Calculated properties

* B4N4Te3 [P2]: DFT-r2SCAN calculated EP at the smallest direct gap 1.49 eV, calculated energy of the absorption threshold above the fundamental gap 0.21 eV
* rhombohedral Lu₂MgSe₄ [R-3m]: DFT-r2SCAN ρ_calc 6.38 g/cm^3, decomposition energy (negative if stable) 78 meV per atom, E_coh 4.77 eV per atom
* triclinic Ag₂Pb₂O₃ [P-1]: r2SCAN+rVV10 total magnetic moment per atom 0.0 Bohr magnetons per atom
* orthorhombic CaOs₃P₃ [Fmmm]: r2SCAN+rVV10 mean atomic volume 17 A^3/atom
* WMoCSi [P3m1]: DFT-r2SCAN mean density of states in a window of roughly ±0.2 eV centred on EF 0.315 states/eV per atom, mean magnitude of the group velocity on the Fermi surface 4.576 10⁵ m/s, direction-averaged Drude plasma frequency 3.931 eV, Drude plasma frequency for light polarized in the basal plane 3.388 eV, intraband plasma energy for polarisation parallel to the c axis 4.839 eV, direction-averaged ρλ 16.20 10⁻¹⁶ Ω m²
* tetragonal PbAuSe₃(103) [I4/mcm]: r2SCAN+rVV10 surface energy 0.5 J/m^2
* CsSb(OH)4 [C2]: DFT-HSE06 (remark: without LO-TO splitting) ω_max(Γ) 3723 cm^-1
* rutile molybdenum dioxide(100), 4.6 Å film: DFT-PBE work function φ 4.2 eV; vs measured: MoO2 (P21/c): work function = 5.9 eV (photoemission spectroscopy)
* La2YbTh [P4/mmm]: DFT-r2SCAN mean atomic volume 35 A^3/atom
* tetragonal Li₂AgVS₄ [P-42m]: DFT-r2SCAN calculated minimum vertical gap between the valence and conduction bands 1.70 eV
* Sr2MnReO6 [P21/c]: DFT-r2SCAN maximum on-site magnetic moment 3.87 μB, net magnetization 0.34 T, unsigned degree of spin polarisation at EF 6 %, lowest energy among non-FM spin configurations, referenced to FM 17 meV per magnetic atom; vs measured: saturation moment per atom = 0.28 μB (double perovskite, 4.2 K, at 5 T)
* NaLiN2O6 [R-3]: DFT-PBE static k value 7
* orthorhombic GeAsSe [Cmc2₁]: an independent-particle absorption spectrum (r2SCAN+D4, shifted to HSE06's gap) ε∞ (IPA) 8.30, Δn(ω→0) in the IPA 0.239, independent-particle refractive index in the long-wavelength limit 2.88, calculated energy of the absorption threshold above the fundamental gap 0.31 eV
* NiMnO(PO4) [C2/c]: DFT-HSE06 ΔEf -2.1 eV per atom
* LiScS2 [R-3m]: WC calculated lowest direct band-gap energy E_dir 2.371 eV
* LiAg2PS4 [I222]: r2SCAN+rVV10 calculated energy gap 0.9 eV